formula, space group, case, functional, remark, result, measured
Mn3TeO6, "R-3, rhombohedral", -, r2SCAN+U, -, isochoric heat capacity C_V at T = 50 K 27 J/(mol K); isochoric heat capacity C_V at T = 100 K 83 J/(mol K); isochoric heat capacity C_V at T = 200 K 158 J/(mol K); isochoric heat capacity C_V at T = 298 K 195 J/(mol K); isochoric heat capacity C_V at T = 600 K 233 J/(mol K); isochoric heat capacity C_V at T = 1000 K 243 J/(mol K), -
Ni2FeHf3, "P4/mmm, tetragonal", -, PBEsol+DMFT, -, electronic specific heat coefficient C_el/T 13.794 mJ/(mol K²), -
Al3Nb5, "I4/mcm, tetragonal", -, DFT-r2SCAN, -, formation energy relative to the convex hull 48 meV per atom; cohesive energy 5.68 eV atom⁻¹; DOS at E_F 0.55 per eV per atom; bare Sommerfeld coefficient 10.32 mJ/(mol K²); theoretical density 6.58 g/cm^3, -
VO2, "P-1, triclinic", -, r2SCAN+U, -, isochoric heat capacity C_V at T = 50 K 5.1 J/(mol K); isochoric heat capacity C_V at T = 100 K 18.0 J/(mol K); isochoric heat capacity C_V at T = 200 K 41.1 J/(mol K); isochoric heat capacity C_V at T = 298 K 54.3 J/(mol K); isochoric heat capacity C_V at T = 600 K 68.4 J/(mol K); isochoric heat capacity C_V at T = 1000 K 72.3 J/(mol K), V2O4 (P21/c): heat capacity 28.3 cal/(mol K) (298 K)
BaSrGaGeN, P21/m, -, r2SCAN+rVV10, -, vibrational entropy S_vib at T = 50 K 23.0 J/(mol K); vibrational entropy S_vib at T = 100 K 67.0 J/(mol K); vibrational entropy S_vib at T = 200 K 133.0 J/(mol K); vibrational entropy S_vib at T = 298 K 177.5 J/(mol K); vibrational entropy S_vib at T = 600 K 261.0 J/(mol K); vibrational entropy S_vib at T = 1000 K 324.0 J/(mol K), -
CuNiCo2, "P3m1, trigonal", "(11-20) surface, 3.7 Å thin film", PBEsol+DMFT, -, electronic specific heat coefficient C_el/T 121.72 mJ/(mol K²), -
TlCdMgEu, "F-43m, cubic", -, DFT-r2SCAN, -, formation energy relative to the convex hull 0.0 meV per atom; cohesive energy 2.12 eV atom⁻¹; DOS at E_F 0.40 per eV per atom; bare Sommerfeld coefficient 3.76 mJ/(mol K²); theoretical density 7.97 g/cm^3; formation energy with SOC -0.381 eV atom⁻¹, -
Co2Sm3Ge3, "Cmcm, orthorhombic", -, DFT-r2SCAN, -, DOS at E_F 0.33 per eV per atom; bare Sommerfeld coefficient 6.24 mJ/(mol K²); theoretical density 8.12 g/cm^3; net magnetic moment excluding 4f moments 0.00 μB per formula unit, -
CsCl-type CoSi, -, "under uniaxial strain of +1.6% in the [001] direction, other dimensions fixed", PBEsol+DMFT, -, electronic specific heat coefficient C_el/T 7.254 mJ/(mol K²), unstrained CoSi (P213): Sommerfeld coefficient 1.3 mJ/(mol K²)
AgSe, "C2/c, monoclinic", -, DFT-r2SCAN, -, formation energy relative to the convex hull 26 meV per atom; cohesive energy 2.78 eV atom⁻¹; DOS at E_F 0.35 per eV per atom; bare Sommerfeld coefficient 1.64 mJ/(mol K²); theoretical density 6.88 g/cm^3, -
Al2TaTi3, "P-3m1, trigonal", -, DFT-r2SCAN, -, formation energy relative to the convex hull 5 meV per atom; cohesive energy 5.21 eV atom⁻¹; DOS at E_F 1.05 per eV per atom; bare Sommerfeld coefficient 14.82 mJ/(mol K²); theoretical density 6.36 g/cm^3; formation energy with SOC -0.343 eV atom⁻¹, -
ScBa5S6, "C2/m, monoclinic", -, r2SCAN+rVV10, -, formation energy relative to the convex hull 94 meV per atom; cohesive energy 5.12 eV atom⁻¹; DOS at E_F 0.23 per eV per atom; bare Sommerfeld coefficient 6.6 mJ/(mol K²); theoretical density 4.37 g/cm^3, -
Sr3HgIn, Cmcm, -, DFT-r2SCAN, -, formation energy relative to the convex hull 14 meV per atom; cohesive energy 2.12 eV atom⁻¹; DOS at E_F 0.66 per eV per atom; bare Sommerfeld coefficient 7.85 mJ/(mol K²); theoretical density 5.17 g/cm^3; formation energy with SOC -0.493 eV atom⁻¹, -
Y247 (Cu7Y2Ba4O15), -, -, DFT-r2SCAN, -, formation energy relative to the convex hull 4 meV per atom; cohesive energy 5.05 eV atom⁻¹; DOS at E_F 0.18 per eV per atom; bare Sommerfeld coefficient 11.5 mJ/(mol K²); theoretical density 6.28 g/cm^3, -
Ru3MnV4, "P4/mmm, tetragonal", -, DFT-r2SCAN, -, formation energy relative to the convex hull 53 meV per atom; cohesive energy 5.39 eV atom⁻¹; DOS at E_F 0.88 per eV per atom; bare Sommerfeld coefficient 16.48 mJ/(mol K²); theoretical density 8.75 g/cm^3, -
Fe5Si, "P4/mmm, tetragonal", -, DFT-r2SCAN, -, formation energy relative to the convex hull 55 meV per atom; cohesive energy 4.77 eV atom⁻¹; DOS at E_F 0.48 per eV per atom; bare Sommerfeld coefficient 6.78 mJ/(mol K²); theoretical density 7.37 g/cm^3, -
Rb2AgTaS4, Fddd, -, r2SCAN+rVV10, -, isochoric heat capacity C_V at T = 50 K 86.4 J/(mol K); isochoric heat capacity C_V at T = 100 K 132.8 J/(mol K); isochoric heat capacity C_V at T = 200 K 171.2 J/(mol K); isochoric heat capacity C_V at T = 298 K 184.8 J/(mol K); isochoric heat capacity C_V at T = 600 K 195.2 J/(mol K); isochoric heat capacity C_V at T = 1000 K 198.4 J/(mol K), -
Mo, Pm-3n, -, DFT-r2SCAN, -, formation energy relative to the convex hull 111 meV per atom; cohesive energy 5.52 eV atom⁻¹; DOS at E_F 0.52 per eV per atom; bare Sommerfeld coefficient 1.21 mJ/(mol K²); theoretical density 10.03 g/cm^3, "Mo (Im-3m): cohesive energy 6.81 eV per atom (0 K), Sommerfeld coefficient 1.83 mJ/(mol K²); Mo (bcc, Im-3m): density 10.22 g/cm³ (293 K)"
Pr4Na5Ge4O16F, "I-4, tetragonal", -, "r2SCAN, quasi-harmonic to first order, at constant pressure, with the electrons' part, if any", -, heat capacity at constant pressure at 300 K (r2SCAN) 612 J/(mol K), -
InGaS2, Pmn21, -, DFT-PBEsol, -, average electronic part of the relative permittivity 9.883; average linear thermal expansion coefficient at 300 K 6.674 ppm/K; Grüneisen coefficient at a temperature of 300 K 0.307; C_p at 300 K 91.88 J/(mol K); entropy at 298.15 K 129.80 J/(mol K); directionally averaged long-wavelength refractive index 3.144, -
Sc2W3O12, Pbcn, -, DFT-r2SCAN, -, vibrational entropy S_vib at T = 50 K 49 J/(mol K); vibrational entropy S_vib at T = 100 K 128 J/(mol K); vibrational entropy S_vib at T = 200 K 275 J/(mol K); vibrational entropy S_vib at T = 298 K 389 J/(mol K); vibrational entropy S_vib at T = 600 K 636 J/(mol K); vibrational entropy S_vib at T = 1000 K 838 J/(mol K), -
In2Pd3CoSe6, "P-3m1, trigonal", -, DFT-r2SCAN, -, formation energy relative to the convex hull 58 meV per atom; cohesive energy 3.52 eV atom⁻¹; DOS at E_F 0.20 per eV per atom; bare Sommerfeld coefficient 5.8 mJ/(mol K²); theoretical density 7.30 g/cm^3, -
Ni8ZnSn2, Immm, -, DFT-r2SCAN, -, formation energy relative to the convex hull 70 meV per atom; cohesive energy 4.18 eV atom⁻¹; DOS at E_F 0.87 per eV per atom; bare Sommerfeld coefficient 22.4 mJ/(mol K²); theoretical density 9.14 g/cm^3; formation energy with SOC -0.073 eV atom⁻¹, -
melt-quenched amorphous hafnium aluminum oxide (Hf0.66Al0.34O1.83), -, -, r2SCAN+rVV10, a learned potential made the glass, vibrational entropy at 300 K 2.18 k_B per atom; E_ZPE 74.6 meV per atom, -
GaCrF6, R-3, -, r2SCAN+U, -, isochoric heat capacity C_V at T = 50 K 19.2 J/(mol K); isochoric heat capacity C_V at T = 100 K 65.6 J/(mol K); isochoric heat capacity C_V at T = 200 K 128.8 J/(mol K); isochoric heat capacity C_V at T = 298 K 159.2 J/(mol K); isochoric heat capacity C_V at T = 600 K 187.2 J/(mol K); isochoric heat capacity C_V at T = 1000 K 195.2 J/(mol K), -
Bi3Ga5O12, Ia-3d, -, DFT-r2SCAN, -, isochoric heat capacity C_V at T = 50 K 76 J/(mol K); isochoric heat capacity C_V at T = 100 K 178 J/(mol K); isochoric heat capacity C_V at T = 200 K 324 J/(mol K); isochoric heat capacity C_V at T = 298 K 396 J/(mol K); isochoric heat capacity C_V at T = 600 K 468 J/(mol K); isochoric heat capacity C_V at T = 1000 K 488 J/(mol K), -
SnZn2Pd4Ti, "P4/mmm, tetragonal", -, DFT-r2SCAN, -, formation energy relative to the convex hull 101 meV per atom; cohesive energy 3.92 eV atom⁻¹; DOS at E_F 0.61 per eV per atom; bare Sommerfeld coefficient 11.60 mJ/(mol K²); theoretical density 9.78 g/cm^3; formation energy with SOC -0.509 eV atom⁻¹, -
chalcopyrite GaLiTe2, -, -, r2SCAN+rVV10, -, isochoric heat capacity C_V at T = 50 K 37.6 J/(mol K); isochoric heat capacity C_V at T = 100 K 62.8 J/(mol K); isochoric heat capacity C_V at T = 200 K 85.6 J/(mol K); isochoric heat capacity C_V at T = 298 K 92.8 J/(mol K); isochoric heat capacity C_V at T = 600 K 98.0 J/(mol K); isochoric heat capacity C_V at T = 1000 K 99.2 J/(mol K), -
AlV4C3 MAX phase, -, -, DFT-r2SCAN, -, isochoric heat capacity C_V at T = 50 K 6.4 J/(mol K); isochoric heat capacity C_V at T = 100 K 42.4 J/(mol K); isochoric heat capacity C_V at T = 200 K 105.6 J/(mol K); isochoric heat capacity C_V at T = 298 K 141.6 J/(mol K); isochoric heat capacity C_V at T = 600 K 180.8 J/(mol K); isochoric heat capacity C_V at T = 1000 K 192.8 J/(mol K), -
V2TaN, "C2/m, monoclinic", "(001) surface, 8.4 Å thin film", PBEsol+DMFT, -, electronic specific heat coefficient C_el/T 22.912 mJ/(mol K²), -
BaSrCa2Ni, P4/mmm, -, DFT-r2SCAN, -, formation energy relative to the convex hull 88 meV per atom; cohesive energy 2.50 eV atom⁻¹; DOS at E_F 0.72 per eV per atom; bare Sommerfeld coefficient 8.50 mJ/(mol K²); theoretical density 3.01 g/cm^3, -
Mg4GaBi2, P1, -, DFT-r2SCAN, -, formation energy relative to the convex hull 144 meV per atom; cohesive energy 2.17 eV atom⁻¹; DOS at E_F 0.16 per eV per atom; bare Sommerfeld coefficient 2.59 mJ/(mol K²); theoretical density 5.63 g/cm^3; formation energy with SOC -0.123 eV atom⁻¹, -